First-principles data

| crystal | space group | theory | remark | result |
|---|---|---|---|---|
| Mg₃O₉Y₄ | No. 155 | DFT-r2SCAN | - | unit cell volume (hexagonal axes) 662.9 Å³; number of formula units Z 3; volume per atom 13.81 Å³ |
| PaTe₅ | No. 63 | r2SCAN+rVV10 | - | unit cell volume 887.3 Å³; number of atoms in the cell 24 |
| CdLa₃O | No. 221 | WC | - | unit cell volume (Z = 1) 126.4 Å³; volume per atom 25.27 Å³ |
| TaMo2CN2 | P-6m2 | DFT-PBEsol | - | unit cell volume (Z = 1) 61.43 Å³ |
| Li₈N₂Te | No. 109 | DFT-HSE06 | - | unit cell volume (44 atoms) 516.1 Å³; volume per atom 11.73 Å³ |
| L12 Pt₃Sc | No. 221 | DFT-PBE | - | unit cell volume 64.23 Å³; number of formula units Z 1 |
| Cd₂₈Li₃Se₃₂V | No. 146 | r2SCAN+rVV10 | - | unit cell volume (hexagonal axes, Z = 3) 5332 Å³; volume per atom 27.77 Å³ |
| La6MnTe2 | P-62m | DFT-r2SCAN | - | unit cell volume 293.1 Å³; number of atoms in the cell 9 |
| In₃N | No. 156 | DFT-r2SCAN | - | cell volume V (24 atoms) 509.0 Å³; volume per atom 21.21 Å³ |
| Se₃Y₂ | No. 70 | MACE-MPA-0 (machine-learned potential) | - | unit cell volume (Z = 16) 2371 Å³ |
| Ti6V2C5 | R-3m | DFT-PBE | - | cell volume V (hexagonal axes, 39 atoms) 468.4 Å³; volume per atom 12.01 Å³ |
| CrGeO₆Sb | No. 102 | r2SCAN+U | - | unit cell volume (Z = 2) 185.0 Å³ |
| SnGeSSe | P21/m | rev-vdW-DF2 | - | cell volume 192.8 Å³; number of formula units Z 2 |
| Al₄C₂Si | No. 160 | DFT-PBE | - | cell volume (hexagonal axes, Z = 3) 299.4 Å³ |
| C₂SiTi | No. 156 | SevenNet-0 (machine-learned potential) | - | cell volume 140.4 Å³; number of atoms in the cell 12 |
| FeHf₅S₆ | No. 162 | DFT-HSE06 | not the ground state | volume of the conventional unit cell (12 atoms) 200.4 Å³; volume per atom 16.70 Å³ |
| HgO | P63mc | PW91 | - | cell volume (Z = 2) 73.86 Å³ |
| AlB₆GdNaO₁₈Sr₄Y | No. 1 | r2SCAN0 | - | unit cell volume 372.8 Å³; number of formula units Z 1 |
| NOSb | No. 9 | DFT-HSE06 | - | unit cell volume 250.0 Å³; number of formula units Z 4; volume per atom 20.83 Å³ |
| GeK₂O₅Ti | No. 129 | DFT-r2SCAN | - | unit cell volume 267.8 Å³; number of atoms in the cell 18 |
| Al₂GaIn₃P₆ | No. 115 | DFT-PBEsol | - | unit cell volume 272.5 Å³; number of atoms in the cell 12 |
| Hf₂SbTi | No. 123 | TPSS | - | conventional cell volume (4 atoms) 81.14 Å³ |
| Na3AlP2 | Ibam | r2SCAN+SOC | - | volume of the conventional unit cell (24 atoms) 535.5 Å³; volume per atom 22.31 Å³ |
| CrO₃Pr | No. 62 | r2SCAN+U | - | cell volume V (20 atoms) 233.6 Å³; volume per atom 11.68 Å³ |